tetragonal K₃RbS₂ (P-4m2, No. 115) by DFT (PBEsol) => lowest optical phonon at the zone centre (negative if imaginary) 66.28 cm⁻¹, mean electronic relative permittivity 3.196, long-wavelength refractive index (mean over directions) 1.788, birefringence (extraordinary less ordinary index) 0.001
NiIr2Ge4 (C2/m) by DFT (r2SCAN) => calculated band gap with spin-orbit coupling 0.00 eV
GeSiSe3 (C2/m) by r2SCAN+rVV10 with HSE06 band edges => n type limit below conduction band 0.61 eV
hexagonal Al₇C₇NaY₂ (P6₃/mmc, No. 194), (0001) facet by DFT (r2SCAN) => surface energy 0.74 J/m2
Mg5Zn4Al4 (I4/m) by DFT (r2SCAN) => wavelength (dip in reflectance) 620 nm, reflectance (dip in reflectance) 79 %
rhombohedral Br₆HgRb₄ (R-3c, No. 167) by r2SCAN+rVV10 => mean Bader charge (Rb) 0.85 e, mean Bader charge (Hg) 0.75 e, mean Bader charge (Br) -0.69 e
tetragonal CdCsH₅Rb₂ (I4/mcm, No. 140) by DFT (r2SCAN) => volume 22.4 Å³/atom
triclinic Ga₂Mn (P-1, No. 2), (101) facet by DFT (r2SCAN) => work function 4.46 eV